1. ScHfZr<sub>2</sub>N<sub>4</sub> (P2/m, monoclinic): r²SCAN C<sub>44</sub> 190 GPa, C<sub>55</sub> 189 GPa, C<sub>66</sub> 172 GPa, C<sub>15</sub> -28.2 GPa, C<sub>25</sub> 28.9 GPa, C<sub>35</sub> -1.3 GPa
2. ScMgNiZn (F-43m, cubic): r²SCAN C<sub>11</sub> 127 GPa, C<sub>12</sub> 71.0 GPa, C<sub>44</sub> 62.4 GPa
3. Tl2CeF6 (Immm): r²SCAN C<sub>44</sub> 7.2 GPa, C<sub>55</sub> 2.4 GPa, C<sub>66</sub> 15.4 GPa
4. CaCu4Al (Cmmm): r²SCAN C<sub>11</sub> 139 GPa, C<sub>12</sub> 58.2 GPa, C<sub>13</sub> 77.9 GPa, C<sub>22</sub> 157 GPa, C<sub>23</sub> 71.2 GPa, C<sub>33</sub> 175 GPa
5. VRh2Zn (Pmmm): r²SCAN C<sub>11</sub> 264 GPa, C<sub>12</sub> 174 GPa, C<sub>13</sub> 203 GPa, C<sub>22</sub> 302 GPa, C<sub>23</sub> 178 GPa, C<sub>33</sub> 266 GPa
6. Mn<sub>6</sub>O<sub>11</sub>F (Amm2, orthorhombic): r²SCAN+U C<sub>44</sub> 36.9 GPa, C<sub>55</sub> 114 GPa, C<sub>66</sub> 135 GPa
7. ZnCrP<sub>2</sub>O<sub>7</sub> (P-1, triclinic): r²SCAN+U C<sub>45</sub> -6.2 GPa, C<sub>46</sub> 8.3 GPa, C<sub>56</sub> -4.9 GPa
8. Ag<sub>6</sub>ZnGa<sub>5</sub> (C2/m, monoclinic): r²SCAN C<sub>44</sub> 5.0 GPa, C<sub>55</sub> 15.3 GPa, C<sub>66</sub> 22.3 GPa, C<sub>15</sub> 21.5 GPa, C<sub>25</sub> -10.1 GPa, C<sub>35</sub> 11.8 GPa
9. Hg<sub>2</sub>CdO<sub>2</sub>(SO<sub>4</sub>) (P-1, triclinic): r²SCAN C<sub>24</sub> -4.0 GPa, C<sub>25</sub> 0.4 GPa, C<sub>26</sub> 1.1 GPa, C<sub>34</sub> -2.5 GPa, C<sub>35</sub> 0.0 GPa, C<sub>36</sub> 6.5 GPa
10. Pt<sub>3</sub>GeBi<sub>2</sub> (Cmcm, orthorhombic): r²SCAN C<sub>44</sub> 35.1 GPa, C<sub>55</sub> 26.7 GPa, C<sub>66</sub> 25.1 GPa
11. WCr<sub>5</sub> (Cmmm, orthorhombic): r²SCAN C<sub>44</sub> 106 GPa, C<sub>55</sub> 109 GPa, C<sub>66</sub> 160 GPa
12. C22H27Cl2NPb (C2, monoclinic): r²SCAN+rVV10 C<sub>46</sub> -0.3 GPa